{"compound": "BaAlAgGe2", "space_group": "I-4m2", "method": "PET-OMAD-S (machine-learned potential)", "volume of the unit cell (Z = 2) [Å³]": 219.4}
{"compound": "tetragonal LaNi2Si2", "space_group": "I4/mmm", "method": "SevenNet-0 (machine-learned potential)", "unit-cell volume (Z = 2) [Å³]": 163.3}